DFT results

Nb5Mo (P-3m1) / MACE-MPA-0 (machine-learned potential) / cell volume V: 106.3 Å³ / number of atoms in the cell: 6